According to DFT-HSE06, beta-Ca<sub>3</sub>Al<sub>2</sub>N<sub>4</sub> has a total spin moment of 0.00 μB/formula unit.
According to DFT-r2SCAN, Al<sub>2</sub>Ti<sub>3</sub>O<sub>2</sub>N<sub>4</sub> (#166) has a total spin moment of 0.00 μB/formula unit.
At the DFT-HSE06 level, Ni<sub>4</sub>CoAu<sub>2</sub>In<sub>3</sub> (#6) (remark: another spin order may be lower) shows a total spin moment of 2.15 μB/formula unit.
At the MS-B86bl level, cubic perovskite CaFeO3 (Pm-3m) shows a total spin moment of 3.56 μB/formula unit.
At the revPBE level, CrNiAs (#189) shows a total spin moment of 3.14 μB/formula unit.
At the DFT-r2SCAN level, gamma′-Fe<sub>4</sub>C (#221) shows a total spin moment of 10.40 μB/formula unit.
According to DFT-PBEsol, Co<sub>2</sub>Pd<sub>2</sub>Ni (#107) (remark: another spin order may be lower) has a total spin moment of 4.53 μB/formula unit.
According to DFT-r2SCAN, CaZr<sub>2</sub>Ni<sub>9</sub> (#166) has a total spin moment of 1.52 μB/formula unit.
At the DFT-HSE06 level, Ca<sub>5</sub>AlTi<sub>3</sub>TaSi<sub>5</sub>O<sub>25</sub> (#2) shows a total spin moment of 0.00 μB/formula unit.
According to r2SCAN+U+rVV10, Bi<sub>2</sub>Fe<sub>2</sub>O<sub>5</sub> (#46) has a total spin moment of 0.00 μB/formula unit.
According to r2SCAN+rVV10, LiSc6RuI12 (R-3) has a total spin moment of 0.00 μB/formula unit.
According to DFT-PBE, Cs2TlIn2 (I4/mmm) has a total spin moment of 0.00 μB/formula unit.
At the PBE+U level, Sr<sub>3</sub>Mn<sub>2</sub>O<sub>6</sub> (#167) shows a total spin moment of 2.00 μB/formula unit.
According to DFT-r2SCAN, Mn<sub>8</sub>O (#225) (remark: doubtful: the cell isn't fully relaxed; another spin order may be lower) has a total spin moment of 29.61 μB/formula unit.
According to DFT-r2SCAN, SrZn<sub>5</sub> (#191) has a total spin moment of 0.00 μB/formula unit.
According to r2SCAN+rVV10, PtF<sub>2</sub> (#71) (remark: the magnetic order is undecided) has a total spin moment of 0.00 μB/formula unit.
According to vdW-DF-cx, AuNi<sub>5</sub> (#65) has a total spin moment of 2.70 μB/formula unit.
According to r2SCAN+U, K<sub>2</sub>MoF<sub>5</sub> (#19) has a total spin moment of 0.00 μB/formula unit.
At the DFT (LDA) level, Sc<sub>2</sub>Mn<sub>3</sub>Ir (#166) (remark: doubtful) shows a total spin moment of 0.01 μB/formula unit.
At the DFT-r2SCAN level, In6GaSnO12 (R-3) shows a total spin moment of 0.00 μB/formula unit.
According to r2SCAN+rVV10, Ga<sub>3</sub>Sb<sub>2</sub>As (#36) has a total spin moment of 0.00 μB/formula unit.
According to v2-sregTM, YVO<sub>3</sub> (#221) (remark: doubtful; another spin order may be lower) has a total spin moment of 1.75 μB/formula unit.
At the r2SCAN+U level, K<sub>2</sub>V<sub>3</sub>SbO<sub>10</sub> (#33) (remark: the magnetic order is undecided) shows a total spin moment of 0.00 μB/formula unit.
According to DFT-r2SCAN, Sr3Al2Ge2 (Immm) has a total spin moment of 0.00 μB/formula unit.